Q: What does HSE06 give for N on S's site next to a vacancy of S in 2H-MoS2 (space group P63/mmc)?
A: The binding energy Eb for Fermi energy at the valence band edge (energy released on pairing) is 1.25 eV, the binding energy Eb for Fermi energy at mid-gap (energy released on pairing) is 0.63 eV, the binding energy Eb for Fermi energy at the conduction band edge (energy released on pairing) is -0.05 eV and the binding energy Eb for neutral pair from neutral constituents (energy released on pairing) is 1.04 eV.

Task: estimate the r2SCAN result for hexagonal CaPd₃In₂ (space group P6₃/mmc, hexagonal).
Answer: DOS(EF) 0.39 per eV per atom

Task: estimate the r2SCAN+U result for BiVO(PO4) (space group P-1).
Answer: mean atoms-in-molecules (AIM) basin volume for Bi 19.5 Å3, mean atoms-in-molecules (AIM) basin volume for V 10.4 Å3, mean atoms-in-molecules (AIM) basin volume for P 2.8 Å3 and mean atoms-in-molecules (AIM) basin volume for O 14.1 Å3

Task: estimate the r2SCAN result for Zr2Ta2Ru (space group I4/mmm).
Answer: modulus of rigidity 64.2 GPa, elastic modulus (E) 170 GPa, Poisson ratio (ν) 0.32, D_calc 11.5 g/cm³, inverse volume compressibility 162 GPa and elastic anisotropy index Aᵁ 0.02

Q: What does r2SCAN give for tetragonal CaNiAs₂ (space group P4/nmm, tetragonal)?
A: The modulus of the nickel nuclear quadrupole coupling e²Qq/h is 6.94 MHz and the frequency of the uppermost Ni NQR line is 3.47 MHz.

Q: What does MACE-MPA-0 (machine-learned potential) give for monoclinic TiW (space group P2₁/m, monoclinic)?
A: The volume per atom is 16.2 A^3/atom.

Q: What does HSE06 give for orthorhombic Hf₃Ti₃Si₄ (space group Amm2, orthorhombic)?
A: The electronic density of states near the Fermi level (within about 0.4 eV) is 0.525 states/eV per atom.

Task: estimate the HSE06 result for tetragonal Sr₄Sb₂S (space group I4/mmm, tetragonal).
Answer: calculated E_gap 1.45 eV

Task: estimate the r2SCAN with HSE06 band edges result for C substituting for B in orthorhombic YMoB₄ (space group Pbam, orthorhombic) (site 4h at 0.11 0.55 0.5, in the growth that favours it most).
Answer: formation energy (EF = Eg/2) 0.57 eV

Q: What does r2SCAN+rVV10 give for Tl2AgSbCl6 (space group P21/c)?
A: The occupied Sb 5s band centre relative to the VBM is -7.87 eV, the antimony 5p occupation number per atom is 1.9, the chlorine 3p occupation number per atom is 5.5 and the occupied Cl 3p band centre relative to the VBM is -3.22 eV.

Task: estimate the r2SCAN result for PtAgAu2 (space group P4/mmm).
Answer: reflectivity for light of wavelength 450 nm 51 %, reflectivity for light of wavelength 550 nm 55 %, reflectivity for light of wavelength 633 nm 61 % and reflectivity for light of wavelength 650 nm 62 %

Q: What does r2SCAN give for Sc4Rh5Al (space group P4/mmm)?
A: The colour parameter L* is 74, the color coordinate a* is 2, the CIELAB b* is 16 and the C* is 16.